First-principles data

Pb7SiO16 in Immm was studied in DFT (r2SCAN), where its volume of the unit cell equals 635.0 Å³ and its number of formula units Z equals 2.